Computed values

AgAsCa2 (Fm-3m) by DFT-PBEsol -> unit cell volume (Z = 4) 371.6 Å³
NbRh3Co3Al (Amm2) by DFT-PBEsol -> cell volume V (Z = 2) 202.9 Å³, volume per atom 12.68 Å³
ThCoSn (P-62m) by PET-OMat-S (machine-learned potential) -> volume of the unit cell 191.2 Å³, number of formula units Z 3, volume per atom 21.25 Å³
Ga4SnSb2Te (I-4) by DFT-HSE06 -> volume of the conventional unit cell (Z = 2) 472.3 Å³
As2Mg2MnO8 (P-1) by PET-OMat-S (machine-learned potential) -> cell volume V 169.5 Å³, number of atoms in the cell 13
PbLu2F8 (Cm) by DFT-HSE06 -> cell volume (22 atoms) 296.1 Å³, volume per atom 13.46 Å³
CGe5Si2 (P3m1) by PET-OMAD-S (machine-learned potential) -> unit-cell volume 152.9 Å³, number of formula units Z 1
La4Al3FeC4N4 (I-42m) by DFT-r2SCAN -> volume of the conventional unit cell (Z = 2) 422.3 Å³, volume per atom 13.20 Å³
Mo2S8WZr (P-6m2) by GFN1-xTB (tight binding) (remark: doubtful: it relaxed to a cell whose proportions differ from the given one's by over 8%) -> unit-cell volume (12 atoms) 220.6 Å³
wurtsalt N2ZnZr (P3m1) by DFT-HSE06 -> cell volume (4 atoms) 48.98 Å³
Ba3Te (R-3m) by r2SCAN+rVV10 -> cell volume V (hexagonal axes) 699.6 Å³, number of atoms in the cell 12
La2SnO2S2 (R-3m) by DFT-r2SCAN -> volume of the conventional unit cell (hexagonal axes, 21 atoms) 448.8 Å³, volume per atom 21.37 Å³
Mg2In5Ga (P4/mmm) by DFT-PBE -> unit cell volume 196.9 Å³, number of formula units Z 1
bracewellite (CrHO2) by MACE-MPA-0 (machine-learned potential) -> unit cell volume (16 atoms) 134.3 Å³
Cu2GaO4Sc (Imm2) by DFT-r2SCAN -> unit-cell volume (Z = 4) 381.4 Å³
Ca2Mn3O8 (C2/m) by r2SCAN+U -> volume of the conventional unit cell (26 atoms) 299.8 Å³
O6PbSrTi2 (P4/mmm) by DFT-r2SCAN -> cell volume (10 atoms) 120.6 Å³
C2Si5Sn7 (R3m) by DFT-HSE06 -> unit cell volume (hexagonal axes) 954.3 Å³, number of formula units Z 3, volume per atom 22.72 Å³
K2O6TaTi (Fm-3m) by SCAN+rVV10 -> unit cell volume 492.8 Å³, number of atoms in the cell 40, volume per atom 12.32 Å³
Au2Mn (I4/mmm) by PET-OMat-S (machine-learned potential) -> cell volume V 101.3 Å³, number of formula units Z 2, volume per atom 16.88 Å³
GaAlN2 (Pmn21) by PET-OMat-S (machine-learned potential) -> unit cell volume (8 atoms) 89.43 Å³
Sr8CaAg6 (R-3) by DFT-r2SCAN -> unit cell volume (hexagonal axes) 1587 Å³, number of formula units Z 3
L12 PbPd3 by DFT-r2SCAN -> cell volume V 67.68 Å³, number of atoms in the cell 4
BaCuSb (P63/mmc) by DFT-r2SCAN -> unit cell volume (6 atoms) 175.3 Å³